Sn2AlCuP4 (Pc) was studied in r2SCAN+rVV10, where its density equals 4.30 g/cm³ and its cohesive energy equals 3.89 eV/atom.

Hf4PSe5 (C2/m) was studied in r²SCAN, where its field gradient Vzz (P) equals -0.53 ×10²¹ V/m² and its field gradient's asymmetry (P) equals 0.64.

Zr2PdZn (P4/mmm) was studied in r²SCAN, where its states at the Fermi level equals 0.78 per eV per atom.

Within r²SCAN, In3Sc4YN8 (Pm) is found to have a calculated widest gap near the Fermi level of 1.574 eV and a calculated gap between filled and empty levels of 1.574 eV.